TlGaSSe in P6₃mc, +3.6% biaxial (0001) strain at constant perpendicular cell length by rVV10 → minimum optical phonon frequency ω_min at the Γ point (imaginary modes negative) 13.28 cm^-1
Ti₂SnO₆ in P3̄1m, Cl on the O site, under the most favorable growth conditions for the defect by r²SCAN with HSE06 band edges (remark: further charges may be stable) → formation energy E_f of the defect with charge 0 for a Fermi level at the top of the valence band 2.86 eV
LaAg₃SnO₅ in C2/m by r²SCAN+rVV10 → formation energy per atom -1.5 eV atom⁻¹
EuCl₂F in C2/c by r2SCAN → magnetic moment on the europium atom 5.98 μ_B, magnetic moment on the chlorine atom -0.09 μ_B